Calculated properties

| Compound | Symmetry | Theory | Result |
|---|---|---|---|
| SnIn2MgO6 | R3 | r²SCAN | Mg RMS displacement per axis at 298 K 0.073 Å; In RMS displacement per axis at 298 K 0.064 Å; Sn RMS displacement per axis at 298 K 0.058 Å; O RMS displacement per axis at 298 K 0.073 Å |
| cubic NaClO3 | - | r²SCAN | Na RMS displacement per axis at 298 K 0.142 Å; Cl RMS displacement per axis at 298 K 0.116 Å; O RMS displacement per axis at 298 K 0.151 Å |
| anti-Th3P4-type Y4Sb3 | - | r2SCAN+rVV10 | Y RMS displacement per axis at 298 K 0.092 Å; Sb RMS displacement per axis at 298 K 0.088 Å |
| YS2 | C2/m | r²SCAN | Y RMS displacement per axis at 298 K 0.085 Å; S RMS displacement per axis at 298 K 0.090 Å |
| AuSiP | R3m | r²SCAN | Au RMS displacement per axis at 298 K 0.132 Å; Si RMS displacement per axis at 298 K 0.084 Å; P RMS displacement per axis at 298 K 0.081 Å |
| BaLa2S4 | Pnma | r2SCAN+rVV10 | Ba RMS displacement per axis at 298 K 0.097 Å; La RMS displacement per axis at 298 K 0.090 Å; S RMS displacement per axis at 298 K 0.099 Å |
| CuRb2Br3 | Pnma | r2SCAN+rVV10 | Rb RMS displacement per axis at 298 K 0.158 Å; Cu RMS displacement per axis at 298 K 0.176 Å; Br RMS displacement per axis at 298 K 0.150 Å |
| Cs2SnI6O18 | R-3 | r²SCAN | Cs RMS displacement per axis at 298 K 0.125 Å; Sn RMS displacement per axis at 298 K 0.093 Å; I RMS displacement per axis at 298 K 0.102 Å; O RMS displacement per axis at 298 K 0.139 Å |
| Cs2NiFeC6N6 | Fm-3m | r²SCAN | Cs RMS displacement per axis at 298 K 0.175 Å; Ni RMS displacement per axis at 298 K 0.089 Å; Fe RMS displacement per axis at 298 K 0.084 Å; C RMS displacement per axis at 298 K 0.106 Å; N RMS displacement per axis at 298 K 0.137 Å |
| DyNi(SO4)(OH)3 | Pnma | r2SCAN+U | Dy RMS displacement per axis at 298 K 0.086 Å; Ni RMS displacement per axis at 298 K 0.076 Å; H RMS displacement per axis at 298 K 0.151 Å; S RMS displacement per axis at 298 K 0.076 Å; O RMS displacement per axis at 298 K 0.099 Å |
| VAgP2Se6 | P1 | r2SCAN+rVV10 | Ag RMS displacement per axis at 298 K 0.200 Å; V RMS displacement per axis at 298 K 0.102 Å; P RMS displacement per axis at 298 K 0.101 Å; Se RMS displacement per axis at 298 K 0.115 Å |
| Sr2InHfO6 | P21/c | r²SCAN | Sr RMS displacement per axis at 298 K 0.092 Å; In RMS displacement per axis at 298 K 0.065 Å; Hf RMS displacement per axis at 298 K 0.069 Å; O RMS displacement per axis at 298 K 0.101 Å |
| MnYTe3 | P2_1/m | r2SCAN+rVV10 | Y RMS displacement per axis at 298 K 0.101 Å; Mn RMS displacement per axis at 298 K 0.107 Å; Te RMS displacement per axis at 298 K 0.105 Å |
| Zr3PbO8 | I-42m | r²SCAN | Pb RMS displacement per axis at 298 K 0.077 Å; Zr RMS displacement per axis at 298 K 0.069 Å; O RMS displacement per axis at 298 K 0.092 Å |
| NbSmNaKO5 | P4/nmm | r²SCAN | K RMS displacement per axis at 298 K 0.163 Å; Na RMS displacement per axis at 298 K 0.092 Å; Sm RMS displacement per axis at 298 K 0.075 Å; Nb RMS displacement per axis at 298 K 0.069 Å; O RMS displacement per axis at 298 K 0.099 Å |
| Sr2HfMoO6 | P21/c | r2SCAN+U | Sr RMS displacement per axis at 298 K 0.085 Å; Hf RMS displacement per axis at 298 K 0.055 Å; Mo RMS displacement per axis at 298 K 0.052 Å; O RMS displacement per axis at 298 K 0.087 Å |
| warwickite-type MgGaO4B | - | r²SCAN | Mg RMS displacement per axis at 298 K 0.071 Å; Ga RMS displacement per axis at 298 K 0.063 Å; B RMS displacement per axis at 298 K 0.065 Å; O RMS displacement per axis at 298 K 0.071 Å |
| LiEu2CN2I3 | Fd-3m | r²SCAN | Li RMS displacement per axis at 298 K 0.176 Å; Eu RMS displacement per axis at 298 K 0.119 Å; C RMS displacement per axis at 298 K 0.105 Å; N RMS displacement per axis at 298 K 0.117 Å; I RMS displacement per axis at 298 K 0.131 Å |
| half-Heusler BiAuCa | - | r2SCAN+rVV10 | Ca RMS displacement per axis at 298 K 0.105 Å; Au RMS displacement per axis at 298 K 0.111 Å; Bi RMS displacement per axis at 298 K 0.089 Å |
| Pt3Cs2S4 | Fmmm | r2SCAN+rVV10 | Cs RMS displacement per axis at 298 K 0.152 Å; Pt RMS displacement per axis at 298 K 0.120 Å; S RMS displacement per axis at 298 K 0.130 Å |
| In2SiSeS2 | P-1 | r2SCAN+rVV10 | In RMS displacement per axis at 298 K 0.240 Å; Si RMS displacement per axis at 298 K 0.135 Å; Se RMS displacement per axis at 298 K 0.160 Å; S RMS displacement per axis at 298 K 0.159 Å |
| phase II CsNO3 | - | r²SCAN | Cs RMS displacement per axis at 298 K 0.159 Å; N RMS displacement per axis at 298 K 0.148 Å; O RMS displacement per axis at 298 K 0.200 Å |
| defect chalcopyrite Ga2CdTe4 | - | r2SCAN+rVV10 | Cd RMS displacement per axis at 298 K 0.134 Å; Ga RMS displacement per axis at 298 K 0.119 Å; Te RMS displacement per axis at 298 K 0.117 Å |
| Pt4Mg8B | Fd-3m | r²SCAN | Mg RMS displacement per axis at 298 K 0.103 Å; Pt RMS displacement per axis at 298 K 0.087 Å; B RMS displacement per axis at 298 K 0.101 Å |